DFT results

According to r2SCAN+rVV10, K$_{2}$LiInBi$_{2}$ (Ibam) (at 300 K) has a lattice thermal conductivity within one 100 nm grain (a) of 0.96 W/(m K), a lattice thermal conductivity within one 100 nm grain (b) of 0.53 W/(m K) and a lattice thermal conductivity within one 100 nm grain (c) of 1.1 W/(m K). At the r2SCAN+U level, CrO (Cccm) (at 300 K) shows a lattice thermal conductivity within one 100 nm grain (a) of 26 W/(m K), a lattice thermal conductivity within one 100 nm grain (b) of 27 W/(m K) and a lattice thermal conductivity within one 100 nm grain (c) of 21 W/(m K). At the r2SCAN+U level, V$_{2}$O$_{3}$ (vanadium sesquioxide) (P$\bar{1}$) (at 600 K) shows a lattice thermal conductivity within one 100 nm grain (a) of 6.9 W/(m K), a lattice thermal conductivity within one 100 nm grain (b) of 4.9 W/(m K) and a lattice thermal conductivity within one 100 nm grain (c) of 4.6 W/(m K). According to r2SCAN meta-GGA, Sr2MgMoO6 (I4/m) (at 300 K) has a lattice thermal conductivity within one 100 nm grain (a) of 2.2 W/(m K), a lattice thermal conductivity within one 100 nm grain (b) of 2.2 W/(m K) and a lattice thermal conductivity within one 100 nm grain (c) of 2.5 W/(m K). At the r2SCAN meta-GGA level, KNd$_{2}$CuS$_{4}$ (Cmcm) (at 600 K) shows a lattice thermal conductivity within one 100 nm grain (a) of 1.2 W/(m K), a lattice thermal conductivity within one 100 nm grain (b) of 0.65 W/(m K) and a lattice thermal conductivity within one 100 nm grain (c) of 0.75 W/(m K). According to r2SCAN meta-GGA, IrAsSe (Pca2$_{1}$) (at 300 K) has a lattice thermal conductivity within one 100 nm grain (a) of 11 W/(m K), a lattice thermal conductivity within one 100 nm grain (b) of 9.9 W/(m K) and a lattice thermal conductivity within one 100 nm grain (c) of 11 W/(m K). At the r2SCAN+U level, spiroffite-type Co$_{2}$Te$_{3}$O$_{8}$ (at 300 K) shows a lattice thermal conductivity within one 100 nm grain (a) of 2.1 W/(m K), a lattice thermal conductivity within one 100 nm grain (b) of 1.7 W/(m K) and a lattice thermal conductivity within one 100 nm grain (c) of 2.2 W/(m K). According to r2SCAN meta-GGA, AgZnPO$_{4}$ (silver zinc phosphate) (P2$_{1}$/c) (at 300 K) has a lattice thermal conductivity within one 100 nm grain (a) of 0.72 W/(m K) and a lattice thermal conductivity within one 100 nm grain (c) of 0.80 W/(m K). At the r2SCAN+rVV10 level, YPaS$_{4}$ (C2/m) (at 600 K) shows a lattice thermal conductivity within one 100 nm grain (a) of 1.3 W/(m K), a lattice thermal conductivity within one 100 nm grain (b) of 4.0 W/(m K) and a lattice thermal conductivity within one 100 nm grain (c) of 2.9 W/(m K). At the r2SCAN meta-GGA level, Zn$_{2}$Al$_{2}$S$_{5}$ (P2$_{1}$) (at 300 K) shows a lattice thermal conductivity within one 100 nm grain (a) of 3.0 W/(m K), a lattice thermal conductivity within one 100 nm grain (b) of 4.1 W/(m K) and a lattice thermal conductivity within one 100 nm grain (c) of 2.8 W/(m K). According to r2SCAN+U, double perovskite La$_{2}$ZnMnO$_{6}$ (at 300 K) has a lattice thermal conductivity within one 100 nm grain (a) of 2.7 W/(m K), a lattice thermal conductivity within one 100 nm grain (b) of 2.4 W/(m K) and a lattice thermal conductivity within one 100 nm grain (c) of 2.6 W/(m K). According to r2SCAN+rVV10, GeSbTe$_{3}$ (R$\bar{3}$) (at 300 K) has a lattice thermal conductivity within one 100 nm grain (a) of 1.6 W/(m K), a lattice thermal conductivity within one 100 nm grain (b) of 1.6 W/(m K) and a lattice thermal conductivity within one 100 nm grain (c) of 0.45 W/(m K). According to r2SCAN+U, Y2NiPdO6 (P21/c) (at 600 K) has a lattice thermal conductivity within one 100 nm grain (a) of 2.2 W/(m K), a lattice thermal conductivity within one 100 nm grain (b) of 2.6 W/(m K) and a lattice thermal conductivity within one 100 nm grain (c) of 2.2 W/(m K). According to r2SCAN meta-GGA, Ba$_{3}$SrSi$_{2}$ (Pmc2$_{1}$) (at 600 K) has a lattice thermal conductivity within one 100 nm grain (a) of 0.47 W/(m K), a lattice thermal conductivity within one 100 nm grain (b) of 0.44 W/(m K) and a lattice thermal conductivity within one 100 nm grain (c) of 0.48 W/(m K). At the r2SCAN+U level, BiCoO(PO4) (P21/c) (at 600 K) shows a lattice thermal conductivity within one 100 nm grain (a) of 1.2 W/(m K), a lattice thermal conductivity within one 100 nm grain (b) of 1.2 W/(m K) and a lattice thermal conductivity within one 100 nm grain (c) of 1.3 W/(m K). According to r2SCAN+U, CuCr$_{3}$O$_{8}$ (C2/m) (at 600 K) has a lattice thermal conductivity within one 100 nm grain (a) of 1.9 W/(m K), a lattice thermal conductivity within one 100 nm grain (b) of 2.4 W/(m K) and a lattice thermal conductivity within one 100 nm grain (c) of 1.2 W/(m K).